{"formula": "TeSe3O", "sg": "P1", "xc": "derived from AMSET without the carriers' screening of phonons (r²SCAN's bands fitted to HSE06's, with spin-orbit coupling), and from the phonons' Boltzmann equation (r²SCAN+rVV10)", "ZT_max (n-type, T = 600 K, κph scaled from 300 K)": 0.449}